When TiV2ZnC2 [P-6m2, No. 187] is calculated with r2SCAN, the shear modulus is 126 GPa and the Young's modulus of elasticity is 307 GPa. We ran r2SCAN on Cu3Se2F2 [P2_1/c, No. 14] and found that its shear modulus is 14.9 GPa, its Young's modulus of elasticity is 40.3 GPa, its lateral contraction ratio ν is 0.35, its theoretical density is 5.38 g/cm3, its bulk modulus (K) is 27.6 GPa and its A^U is 6.3.